1. La4PtTe3 (Cmmm): r2SCAN+rVV10 electronic density of states at the Fermi level N(EF) 0.65 per eV per atom
2. face-centered cubic thallium: DFT (r2SCAN) mean Bader atomic volume of thallium 29.8 Å3